## intermetallic La₅Ag₂Ga₂ (space group Cmce)
r2SCAN results
electron occupation of the 4s subshell per gallium atom: 1.1
centroid of the occupied Ga 4s PDOS (E_F = 0): -5.90 eV
electron occupation of the 4p subshell per gallium atom: 2.2
centroid of the occupied Ga 4p PDOS (E_F = 0): -1.35 eV

## intermetallic SrPd₂GaAl (space group P4/nmm)
r2SCAN results
electron occupation of the 4d subshell per palladium atom: 9.4
centroid of the occupied Pd 4d PDOS (E_F = 0): -3.49 eV
electron occupation of the 4s subshell per gallium atom: 1.3
centroid of the occupied Ga 4s PDOS (E_F = 0): -6.25 eV
electron occupation of the 4p subshell per gallium atom: 2.2
centroid of the occupied Ga 4p PDOS (E_F = 0): -2.72 eV

## MgCu2Au (space group Pmmn)
r2SCAN results
electron occupation of the 3d subshell per copper atom: 9.8
centroid of the occupied Cu 3d PDOS (E_F = 0): -2.85 eV
electron occupation of the 5d subshell per gold atom: 9.8
centroid of the occupied Au 5d PDOS (E_F = 0): -5.30 eV

## cesium strontium ytterbium arsenide Cs₂SrYbAs₂ (space group P4̄m2)
r2SCAN+rVV10 results
electron occupation of the 5p subshell per cesium atom: 5.9
occupied Cs 5p band centre relative to the VBM: -10.90 eV
electron occupation of the 5d subshell per ytterbium atom: 1.5
electron occupation of the 4f subshell per ytterbium atom: 13.9
occupied Yb 4f band centre relative to the VBM: -0.04 eV
electron occupation of the 4s subshell per arsenic atom: 1.6

## intermetallic YRh₂Sn (space group P4/mmm)
r2SCAN results
electron occupation of the 5p subshell per tin atom: 2.7
centroid of the occupied Sn 5p PDOS (E_F = 0): -3.89 eV

## Hf₂PN (space group P6₃/mmc)
r2SCAN results
electron occupation of the 5d subshell per hafnium atom: 2.8
centroid of the occupied Hf 5d PDOS (E_F = 0): -3.88 eV
electron occupation of the 3p subshell per phosphorus atom: 3.8
centroid of the occupied P 3p PDOS (E_F = 0): -3.94 eV
electron occupation of the 2p subshell per nitrogen atom: 4.1
centroid of the occupied N 2p PDOS (E_F = 0): -5.78 eV

## intermetallic Ba₇Pd₂In₂ (space group Cmmm)
r2SCAN results
electron occupation of the 5p subshell per indium atom: 3.0
centroid of the occupied In 5p PDOS (E_F = 0): -1.06 eV

## ThCr2Si2-type LaPd₂As₂
r2SCAN results
electron occupation of the 5d subshell per lanthanum atom: 2.1
centroid of the occupied La 5d PDOS (E_F = 0): -2.87 eV
electron occupation of the 4f subshell per lanthanum atom: 0.2
centroid of the occupied La 4f PDOS (E_F = 0): -1.94 eV
electron occupation of the 4d subshell per palladium atom: 9.3
centroid of the occupied Pd 4d PDOS (E_F = 0): -3.34 eV

## V12AlSn3 (space group Pmmm)
r2SCAN results
electron occupation of the 3d subshell per vanadium atom: 4.0
centroid of the occupied V 3d PDOS (E_F = 0): -1.49 eV
electron occupation of the 3p subshell per aluminum atom: 2.7
centroid of the occupied Al 3p PDOS (E_F = 0): -2.54 eV
electron occupation of the 5s subshell per tin atom: 1.3
centroid of the occupied Sn 5s PDOS (E_F = 0): -8.60 eV

## yttrium palladium scandium selenide YPdScSe₃ (space group Cmcm)
r2SCAN results
electron occupation of the 4d subshell per yttrium atom: 1.8
electron occupation of the 4d subshell per palladium atom: 9.3
occupied Pd 4d band centre relative to the VBM: -2.78 eV
electron occupation of the 3d subshell per scandium atom: 1.7
occupied Sc 3d band centre relative to the VBM: -3.16 eV
electron occupation of the 4p subshell per selenium atom: 4.7

## intermetallic MgAu₂Zn₂ (space group I4/mmm)
r2SCAN results
electron occupation of the 5d subshell per gold atom: 9.8
centroid of the occupied Au 5d PDOS (E_F = 0): -5.08 eV
electron occupation of the 3d subshell per zinc atom: 10
centroid of the occupied Zn 3d PDOS (E_F = 0): -7.84 eV

## ScMn6P4 (space group P-6m2)
r2SCAN results
electron occupation of the 3d subshell per scandium atom: 2.0
centroid of the occupied Sc 3d PDOS (E_F = 0): -2.90 eV
electron occupation of the 3d subshell per manganese atom: 5.9
centroid of the occupied Mn 3d PDOS (E_F = 0): -2.54 eV
electron occupation of the 3p subshell per phosphorus atom: 3.9
centroid of the occupied P 3p PDOS (E_F = 0): -4.91 eV

## strontium tin antimonide SrSn₃Sb₄ (space group Pnma)
r2SCAN+rVV10 results
electron occupation of the 5p subshell per antimony atom: 3.6
centroid of the occupied Sb 5p PDOS (E_F = 0): -2.83 eV

## intermetallic Zr₂MnZn₃ (space group R3̄m)
r2SCAN results
electron occupation of the 4d subshell per zirconium atom: 3.5
centroid of the occupied Zr 4d PDOS (E_F = 0): -1.45 eV
electron occupation of the 3d subshell per manganese atom: 5.6
centroid of the occupied Mn 3d PDOS (E_F = 0): -2.87 eV
electron occupation of the 3d subshell per zinc atom: 9.9
centroid of the occupied Zn 3d PDOS (E_F = 0): -7.18 eV

## Sr₂PdTeO₆ (space group C2/m)
r2SCAN results
electron occupation of the 4d subshell per palladium atom: 8.6
occupied Pd 4d band centre relative to the VBM: -1.96 eV
electron occupation of the 5s subshell per tellurium atom: 0.7
occupied Te 5s band centre relative to the VBM: -10.03 eV
electron occupation of the 5p subshell per tellurium atom: 1.2
occupied Te 5p band centre relative to the VBM: -6.04 eV

## neptunium pentoxide (Np₂O₅) (space group P2/c)
r2SCAN+U results
electron occupation of the 6d subshell per neptunium atom: 1.5
occupied Np 6d band centre relative to the VBM: -4.02 eV
electron occupation of the 5f subshell per neptunium atom: 3.7
occupied Np 5f band centre relative to the VBM: -1.57 eV
electron occupation of the 2p subshell per oxygen atom: 4.5
occupied O 2p band centre relative to the VBM: -3.26 eV

## intermetallic CaZn₁₀Al₂ (space group Fmmm)
r2SCAN results
electron occupation of the 3d subshell per zinc atom: 10
centroid of the occupied Zn 3d PDOS (E_F = 0): -7.89 eV
electron occupation of the 3p subshell per aluminum atom: 3.3
centroid of the occupied Al 3p PDOS (E_F = 0): -4.21 eV

## Fr3H2I (space group P-3m1)
r2SCAN+rVV10 results
electron occupation of the 1s subshell per hydrogen atom: 1.6
occupied H 1s band centre relative to the VBM: -0.40 eV
electron occupation of the 5p subshell per iodine atom: 5.7
occupied I 5p band centre relative to the VBM: -1.63 eV

## sodium cerium scandium sulfide Na₃Ce₂ScS₆ (space group C2/m)
r2SCAN results
electron occupation of the 5d subshell per cerium atom: 1.7
electron occupation of the 4f subshell per cerium atom: 1.2
occupied Ce 4f band centre relative to the VBM: -0.37 eV
electron occupation of the 3d subshell per scandium atom: 1.5
electron occupation of the 3p subshell per sulfur atom: 4.9
occupied S 3p band centre relative to the VBM: -3.33 eV

## cesium rubidium tin telluride CsRbSnTe₃ (space group P1̄)
r2SCAN+rVV10 results
electron occupation of the 5p subshell per cesium atom: 6.0
occupied Cs 5p band centre relative to the VBM: -8.04 eV
electron occupation of the 4p subshell per rubidium atom: 6.0
occupied Rb 4p band centre relative to the VBM: -10.74 eV
electron occupation of the 5s subshell per tin atom: 1.3
occupied Sn 5s band centre relative to the VBM: -7.55 eV

## bismuth americium oxide BiAmO₃ (space group C2/m)
r2SCAN results
electron occupation of the 5f subshell per americium atom: 6.2
occupied Am 5f band centre relative to the VBM: -0.96 eV
electron occupation of the 2p subshell per oxygen atom: 4.9
occupied O 2p band centre relative to the VBM: -4.21 eV

## Cu₃AsSe₄ (space group I4̄2m)
r2SCAN results
electron occupation of the 3d subshell per copper atom: 9.7
centroid of the occupied Cu 3d PDOS (E_F = 0): -2.41 eV
electron occupation of the 4s subshell per arsenic atom: 1.7
centroid of the occupied As 4s PDOS (E_F = 0): -12.29 eV
electron occupation of the 4p subshell per arsenic atom: 2.8
electron occupation of the 4p subshell per selenium atom: 4.6

## dhcp copper
r2SCAN results
electron occupation of the 3d subshell per copper atom: 9.8
centroid of the occupied Cu 3d PDOS (E_F = 0): -3.02 eV

## Co5NiPt2 (space group Pbam)
r2SCAN results
electron occupation of the 3d subshell per cobalt atom: 7.7
centroid of the occupied Co 3d PDOS (E_F = 0): -2.83 eV
electron occupation of the 3d subshell per nickel atom: 8.8
centroid of the occupied Ni 3d PDOS (E_F = 0): -2.22 eV
electron occupation of the 5d subshell per platinum atom: 9.1
centroid of the occupied Pt 5d PDOS (E_F = 0): -4.04 eV

## Ag3Cd2RuO6 (space group C2/m)
r2SCAN results
electron occupation of the 4d subshell per silver atom: 9.7
occupied Ag 4d band centre relative to the VBM: -2.97 eV
electron occupation of the 4d subshell per cadmium atom: 9.9
occupied Cd 4d band centre relative to the VBM: -6.97 eV
electron occupation of the 4d subshell per ruthenium atom: 5.5
occupied Ru 4d band centre relative to the VBM: -4.24 eV

## YIr2In5 (space group Immm)
r2SCAN results
electron occupation of the 4d subshell per yttrium atom: 1.8
centroid of the occupied Y 4d PDOS (E_F = 0): -2.28 eV
electron occupation of the 5d subshell per iridium atom: 8.2
centroid of the occupied Ir 5d PDOS (E_F = 0): -2.39 eV
electron occupation of the 5s subshell per indium atom: 1.0
centroid of the occupied In 5s PDOS (E_F = 0): -6.10 eV

## titanium iron silicide Ti₃Fe₄Si₄ (space group Immm)
r2SCAN results
electron occupation of the 3d subshell per titanium atom: 3.0
centroid of the occupied Ti 3d PDOS (E_F = 0): -2.03 eV
electron occupation of the 3d subshell per iron atom: 6.9
centroid of the occupied Fe 3d PDOS (E_F = 0): -2.54 eV
electron occupation of the 3p subshell per silicon atom: 3.2
centroid of the occupied Si 3p PDOS (E_F = 0): -3.71 eV

## intermetallic IrPtZn₂ (space group P4/mmm)
r2SCAN results
electron occupation of the 5d subshell per iridium atom: 8.5
centroid of the occupied Ir 5d PDOS (E_F = 0): -2.28 eV
electron occupation of the 5d subshell per platinum atom: 9.3
centroid of the occupied Pt 5d PDOS (E_F = 0): -3.23 eV
electron occupation of the 3d subshell per zinc atom: 10
centroid of the occupied Zn 3d PDOS (E_F = 0): -7.00 eV

## intermetallic Ca₅Mg₄Rh₄ (space group I4/m)
r2SCAN results
electron occupation of the 4d subshell per rhodium atom: 9.1
centroid of the occupied Rh 4d PDOS (E_F = 0): -1.70 eV

## Tl3Pu2TiTe6 (space group C2/m)
r2SCAN+rVV10 results
electron occupation of the 6s subshell per thallium atom: 1.9
occupied Tl 6s band centre relative to the VBM: -5.29 eV
electron occupation of the 6p subshell per thallium atom: 1.0
electron occupation of the 6d subshell per plutonium atom: 2.1
electron occupation of the 5f subshell per plutonium atom: 5.4
occupied Pu 5f band centre relative to the VBM: -1.10 eV

## intermetallic GdAu₃Al₇ (space group R3̄c)
r2SCAN results
electron occupation of the 3p subshell per aluminum atom: 2.2
centroid of the occupied Al 3p PDOS (E_F = 0): -3.81 eV

## strontium manganese oxide Sr₇Mn₄O₁₅ (space group P2₁/c)
r2SCAN+U results
electron occupation of the 3d subshell per manganese atom: 4.8
occupied Mn 3d band centre relative to the VBM: -3.50 eV
electron occupation of the 2p subshell per oxygen atom: 5.1
occupied O 2p band centre relative to the VBM: -1.89 eV